Simulation summary

MgAgInS3 (space group Cm, monoclinic) | r2SCAN | unit cell volume 286.9 Å³ | number of formula units Z 2
Li2CaSiSe4 (space group I-4, tetragonal) | r²SCAN+rVV10 | unit cell volume (16 atoms) 411.0 Å³ | volume per atom 25.69 Å³
Mg4CGe (space group P4/mmm, tetragonal) | PBE | unit cell volume (Z = 1) 108.9 Å³ | volume per atom 18.15 Å³
BeZnGe2As4 (space group C2, monoclinic) | PET-MAD-S 1.6 (machine-learned potential) | unit cell volume 1020 Å³ | number of atoms in the cell 48
Ir6LiAl5 (space group Cmmm, orthorhombic) | r2SCAN | unit cell volume 316.1 Å³ | number of formula units Z 2
Ta2Ge3 (space group C2/m) | MACE-MPA-0 (machine-learned potential) | unit cell volume (10 atoms) 166.6 Å³
HfGeO4 (hafnium germanate) (space group I4_1/a, tetragonal) | AM05 | unit cell volume 246.5 Å³ | number of formula units Z 4
K2ZnCl2Br2 (space group I4/mmm, tetragonal) | SCAN | unit cell volume (Z = 2) 390.5 Å³